Calculated properties

According to GGA-PBE, fluorite-type Al₂Cu has a unit cell volume of 194.4 Å³ and a number of atoms in the cell of 12.
At the r²SCAN level, TiTaSi₂ (Pm) shows a unit cell volume (Z = 4) of 241.6 Å³ and a volume per atom of 15.10 Å³.
At the GGA-PBE level, K₂ZrWCl₆ (P3̄m1) shows a unit cell volume of 263.2 Å³ and a number of atoms in the cell of 10.
According to r²SCAN+rVV10, ErZrSbO₅ (C2/c) has a unit cell volume (64 atoms) of 858.9 Å³ and a volume per atom of 13.42 Å³.